DFT results

| Compound | Space group | Method | Total magnetic moment per formula unit [μB] |
|---|---|---|---|
| cobalt blue (CoAl<sub>2</sub>O<sub>4</sub>) | - | r2SCAN+U+rVV10 | 0.00 |
| CoRhGe | P4/nmm | DFT-r2SCAN | 1.72 |